Simulation summary

| compound | space group | method | remark | result |
|---|---|---|---|---|
| In3La4 | R-3, rhombohedral | r²SCAN | - | net magnetic moment 0.00 μB/formula unit |
| Be3Mn2Zr | P6/mmm, hexagonal | r²SCAN | - | total magnetic moment per formula unit 0.00 μB |
| Sn2Cu2NiCo3 | Fmmm, orthorhombic | PBEsol+SOC | another spin order may be lower | magnetic moment per formula unit 1.23 μB |
| GaBAs2 | Pna21, orthorhombic | r²SCAN | - | magnetic moment 0.00 μB per formula unit |
| C3H3S2Br | P21/m, monoclinic | r2SCAN+D4 | - | net magnetic moment 0.00 μB per formula unit |
| Al3YN4 | Pmn21, orthorhombic | r²SCAN | - | total magnetic moment 0.00 μB/formula unit |
| Ca4S3 | Pm-3m, cubic | vdW-DF3-opt2 | - | total magnetic moment 0.00 μB per formula unit |
| rutile-type iron dioxide | - | r2SCAN+U | - | magnetic moment 0.00 μB/formula unit |
| ThRb2F6 | P-62m, hexagonal | HSE | - | magnetic moment 0.00 μB/formula unit |
| CaSiN2 | Pna21 | HSE | - | total spin moment 0.00 μB/formula unit |
| Sn2Co3S2 | R-3m, rhombohedral | rev-vdW-DF2 | - | magnetic moment 1.00 μB per formula unit |
| CuRh | P-6m2, hexagonal | AM05 | doubtful | total spin moment 0.21 μB per formula unit |
| VPtO4 | I41md | HSE | not the ground state | total spin moment 0.00 μB per formula unit |
| TaLiN2 | P-3m1, trigonal | r²SCAN | - | net magnetic moment 0.00 μB/formula unit |
| iron mononitride (FeN) | P63mc, hexagonal | r²SCAN | - | net moment per formula unit 0.00 μB |
| AcGeS | P4/nmm, tetragonal | r2SCAN+rVV10 | - | total magnetic moment per formula unit 0.00 μB |